Calculated properties

r²SCAN+rVV10 with HSE06 band edges gives a Mg antisite on the Ca site in Ca2MgAs2 (calcium magnesium arsenide) (Cmc21, no. 36) (4a site (0, 0.03, 0), most favorable growth conditions for the defect) a formation energy with Fermi level at valence band top (charge 0) of 0.73 eV.
r²SCAN with HSE06 band edges gives a missing Zn atom in AgZn2InS4 (silver zinc indium sulfide) (I-42m, no. 121) (at the chemical potential limit most favorable to the defect) (remark: further charges may be stable) a formation energy with Fermi level at valence band top (charge +2) of 1.72 eV, a formation energy with Fermi level at valence band top (charge +1) of 2.30 eV, a formation energy with Fermi level at valence band top (charge 0) of 2.21 eV, a formation energy with Fermi level at valence band top (charge -1) of 2.61 eV and a formation energy with Fermi level at valence band top (charge -2) of 3.65 eV.
r²SCAN+rVV10 with HSE06 band edges predicts that N incorporated on the Se sublattice in 4H-GaSe (Wyckoff position 2b at (1/3, 2/3, 0.61), growth conditions that minimize the defect formation energy) has a formation energy with Fermi level at valence band top (charge 0) of 2.31 eV and a formation energy with Fermi level at valence band top (charge -1) of 2.44 eV.
r²SCAN with HSE06 band edges gives F incorporated on the Te sublattice in Cu2ZnSiTeS3 (Cm, no. 8) (at the chemical potential limit most favorable to the defect) (remark: further charges may be stable) a formation energy with Fermi level at valence band top (charge +1) of 0.59 eV and a formation energy with Fermi level at valence band top (charge -1) of 3.46 eV.
r²SCAN+rVV10 with HSE06 band edges gives a Ge antisite on the Ga site in Ga2GeTe (I-42d, no. 122) (at the chemical potential limit most favorable to the defect) a formation energy with Fermi level at valence band top (charge +1) of 0.47 eV and a formation energy with Fermi level at valence band top (charge -1) of 2.35 eV.
r²SCAN+rVV10 with HSE06 band edges predicts that As incorporated on the Te sublattice in CdTe (cadmium telluride) (at the chemical potential limit most favorable to the defect) (remark: further charges may be stable) has a formation energy with Fermi level at valence band top (charge +1) of 1.26 eV and a formation energy with Fermi level at valence band top (charge -1) of 1.24 eV.
r²SCAN+rVV10 with HSE06 band edges gives N incorporated on the O sublattice in Bi6TeO12 (R-3, no. 148) (18f site at (0.04, 0.17, 0.88), most favorable growth conditions for the defect) a formation energy with Fermi level at valence band top (charge +1) of 2.99 eV, a formation energy with Fermi level at valence band top (charge 0) of 3.73 eV and a formation energy with Fermi level at valence band top (charge -1) of 4.92 eV.
r²SCAN with HSE06 band edges predicts that a missing Ca atom in CaMg3(CO3)4 (R32, no. 155) (at the chemical potential limit most favorable to the defect) (remark: further charges may be stable) has a formation energy with Fermi level at valence band top (charge +2) of 4.69 eV, a formation energy with Fermi level at valence band top (charge -1) of 4.36 eV and a formation energy with Fermi level at valence band top (charge -2) of 6.85 eV.
r²SCAN with HSE06 band edges predicts that H in an interstitial position in BaSb2O6 (P-31m, no. 162) (at the chemical potential limit most favorable to the defect) (remark: further charges may be stable) has a formation energy with Fermi level at valence band top (charge +1) of -2.34 eV and a formation energy with Fermi level at valence band top (charge -1) of 7.21 eV.
r²SCAN with HSE06 band edges predicts that C on O's site in AuOF (R-3) (in equilibrium with the phases into which the crystal would decompose) (remark: further charges may be stable) has a formation energy with Fermi level at valence band top (charge 0) of 6.62 eV.
r²SCAN with HSE06 band edges predicts that Zr incorporated on the Lu sublattice in SrLuCuS3 (strontium lutetium copper sulfide) (Cmcm, no. 63) (at the chemical potential limit most favorable to the defect) (remark: further charges may be stable) has a formation energy with Fermi level at valence band top (charge +1) of -1.21 eV, a formation energy with Fermi level at valence band top (charge 0) of 0.43 eV and a formation energy with Fermi level at valence band top (charge -1) of 3.12 eV.
r²SCAN+rVV10 with HSE06 band edges gives an As antisite on the Cd site in CaAl2Si2-type BaCd2As2 (P-3m1, no. 164) (at the chemical potential limit most favorable to the defect) (remark: further charges may be stable) a formation energy with Fermi level at valence band top (charge +1) of 0.76 eV and a formation energy with Fermi level at valence band top (charge 0) of 1.74 eV.